Computed values

Ba₄Cu₂O₇ in P2₁/c | r2SCAN meta-GGA | band-gap shift per unit pressure 7.9 meV/GPa | computed slope of Eg versus the natural logarithm of volume -0.70 eV | computed volume deformation potential of the minimum direct band gap -1.04 eV | K 88.8 GPa
Ca₃(BO₃)₂ (tricalcium diborate) in P1̄ | r2SCAN meta-GGA | band-gap shift per unit pressure 14.9 meV/GPa | computed slope of Eg versus the natural logarithm of volume -1.31 eV | computed volume deformation potential of the minimum direct band gap -1.31 eV | K 88.0 GPa
AlCdCuS₃ in Cm | r2SCAN meta-GGA | band-gap shift per unit pressure 59.0 meV/GPa | computed slope of Eg versus the natural logarithm of volume -4.48 eV | computed volume deformation potential of the minimum direct band gap -4.37 eV | K 75.9 GPa
C₁₃H₁₅NO₃ in P1̄ | r²SCAN+rVV10 | band-gap shift per unit pressure -78.6 meV/GPa | computed slope of Eg versus the natural logarithm of volume 0.92 eV | computed volume deformation potential of the minimum direct band gap 0.92 eV | K 11.8 GPa
Bi₂NiRuZr₂ in I4̄2d | r2SCAN meta-GGA | band-gap shift per unit pressure -1.4 meV/GPa | computed slope of Eg versus the natural logarithm of volume 0.18 eV | computed volume deformation potential of the minimum direct band gap 0.19 eV | K 127 GPa
CaO₄Yb₂ in Pnma | r2SCAN meta-GGA | band-gap shift per unit pressure -7.4 meV/GPa | computed slope of Eg versus the natural logarithm of volume 0.84 eV | computed volume deformation potential of the minimum direct band gap 0.46 eV | relative change in magnetic moment per unit volumetric strain, (dM/M)/(dV/V) 0.00 | K 115 GPa
FeMg₃O₈Si₂ in P2₁/c | r²SCAN+U | band-gap shift per unit pressure -2.0 meV/GPa | computed slope of Eg versus the natural logarithm of volume 0.26 eV | computed volume deformation potential of the minimum direct band gap 0.25 eV | relative change in magnetic moment per unit volumetric strain, (dM/M)/(dV/V) 0.00 | K 132 GPa; vs observed: Mg1.50Fe0.50SiO4 (alloy, wadsleyite, Imma): bulk modulus 173 GPa (298 K)
Cs₆GaK₃Sb₄ in P6₃/mmc | r²SCAN+rVV10 | band-gap shift per unit pressure 32.3 meV/GPa | computed slope of Eg versus the natural logarithm of volume -0.51 eV | computed volume deformation potential of the minimum direct band gap -0.51 eV | K 15.8 GPa
Be2PN3 in Cmc21 | r2SCAN meta-GGA | band-gap shift per unit pressure -1.5 meV/GPa | computed slope of Eg versus the natural logarithm of volume 0.36 eV | computed volume deformation potential of the minimum direct band gap 1.03 eV | K 231 GPa
La4O3N2 in C2/m | r2SCAN meta-GGA | band-gap shift per unit pressure -31.8 meV/GPa | computed slope of Eg versus the natural logarithm of volume 2.93 eV | computed volume deformation potential of the minimum direct band gap 3.27 eV | K 92.1 GPa
KGe in I41/acd | r2SCAN meta-GGA | band-gap shift per unit pressure 98.5 meV/GPa | computed slope of Eg versus the natural logarithm of volume -1.73 eV | computed volume deformation potential of the minimum direct band gap -1.96 eV | K 17.5 GPa
O₂SeSm₂ in P3̄m1 | r2SCAN meta-GGA (remark: 4f levels left out) | band-gap shift per unit pressure 14.7 meV/GPa | computed slope of Eg versus the natural logarithm of volume -1.67 eV | computed volume deformation potential of the minimum direct band gap -3.23 eV | K 114 GPa
AsLaO₃ in P2₁/c | r2SCAN meta-GGA | band-gap shift per unit pressure -3.2 meV/GPa | computed slope of Eg versus the natural logarithm of volume 0.25 eV | computed volume deformation potential of the minimum direct band gap 0.26 eV | K 76.5 GPa
Ba7Sn(BO3)6 in R-3 | r2SCAN meta-GGA | band-gap shift per unit pressure 66.7 meV/GPa | computed slope of Eg versus the natural logarithm of volume -4.40 eV | computed volume deformation potential of the minimum direct band gap -4.75 eV | K 66.0 GPa
Ga₂O₈V₃ in C2/c | r²SCAN+U | band-gap shift per unit pressure -17.6 meV/GPa | computed slope of Eg versus the natural logarithm of volume 2.97 eV | computed volume deformation potential of the minimum direct band gap 1.69 eV | relative change in magnetic moment per unit volumetric strain, (dM/M)/(dV/V) 0.31 | K 169 GPa
Ca₃GeO in Pnma | r2SCAN meta-GGA | band-gap shift per unit pressure -37.7 meV/GPa | computed slope of Eg versus the natural logarithm of volume 2.36 eV | computed volume deformation potential of the minimum direct band gap 2.36 eV | K 62.8 GPa
AlGa₂O₆V in C2/c | r²SCAN+U | band-gap shift per unit pressure -1.5 meV/GPa | computed slope of Eg versus the natural logarithm of volume 0.29 eV | computed volume deformation potential of the minimum direct band gap 0.29 eV | relative change in magnetic moment per unit volumetric strain, (dM/M)/(dV/V) 0.25 | K 196 GPa
C₁₈H₁₀N₄O₄Zn in P1̄ | r²SCAN+rVV10 | band-gap shift per unit pressure 14.3 meV/GPa | computed slope of Eg versus the natural logarithm of volume -0.29 eV | computed volume deformation potential of the minimum direct band gap -0.80 eV | K 20.3 GPa
C₂H₈ClN₅O in P1̄ | r²SCAN+rVV10 | band-gap shift per unit pressure 4.6 meV/GPa | computed slope of Eg versus the natural logarithm of volume -0.07 eV | computed volume deformation potential of the minimum direct band gap 0.14 eV | K 16.4 GPa
GeIn₂Te in I4̄2d | r²SCAN+rVV10 | band-gap shift per unit pressure 113 meV/GPa | computed slope of Eg versus the natural logarithm of volume -5.14 eV | computed volume deformation potential of the minimum direct band gap -5.14 eV | K 45.4 GPa
C₁₀H₁₅NO₂S in P2₁ | r²SCAN+rVV10 | band-gap shift per unit pressure -115 meV/GPa | computed slope of Eg versus the natural logarithm of volume 1.27 eV | computed volume deformation potential of the minimum direct band gap 1.08 eV | K 11.1 GPa
kieserite-type MgSeO4·H2O in C2/c | r2SCAN meta-GGA | band-gap shift per unit pressure 46.5 meV/GPa | computed slope of Eg versus the natural logarithm of volume -2.20 eV | computed volume deformation potential of the minimum direct band gap -2.20 eV | K 47.4 GPa
C₂₄H₁₆Cu₂FeI₄N₈ in P1̄ | r²SCAN+rVV10 | band-gap shift per unit pressure 30.4 meV/GPa | computed slope of Eg versus the natural logarithm of volume -0.56 eV | computed volume deformation potential of the minimum direct band gap -0.14 eV | K 18.5 GPa
Ge₃Mg₂O₈ in C2/m | r2SCAN meta-GGA | band-gap shift per unit pressure 52.7 meV/GPa | computed slope of Eg versus the natural logarithm of volume -8.36 eV | computed volume deformation potential of the minimum direct band gap -7.75 eV | K 158 GPa